With DFT (r2SCAN), we obtain for PrScSi (space group I4/mmm) a conventional cell volume (12 atoms) of 298.8 Å³.
Calculations on Cs3Ag2I (space group P4/mmm) with vdW-DF2 yield a cell volume V of 299.4 Å³, a number of formula units Z of 1 and a volume per atom of 49.91 Å³.